Simulation summary

At the r²SCAN level, the dilute limit of Sn doping in Ti3W in Fm-3m, no. 225 (remark: it replaces W) shows a solution energy E_sol at solute saturation of -0.71 eV and a volume change ΔV of 9.4 Å³ per solute atom.